Computed values

Formula & Symmetry & Theory & Conventional cell volume [Å³] & Number of formula units Z \\
\hline
K2HgSnSe4 & I-42m & WC & 446.8 & 2 \\